Simulation summary

Task: estimate the the study of adsorption in BEEF-vdW (on RPBE's structures) result for a (001)-oriented tetragonal SmPd5As surface (#123).
Answer: BEEF-vdW ensemble uncertainty in the O adsorption energy 0.14 eV, BEEF-vdW ensemble standard deviation of the CO adsorption energy 0.19 eV and Bayesian error estimate (BEEF-vdW) for the difference in oxygen and CO adsorption energies 0.22 eV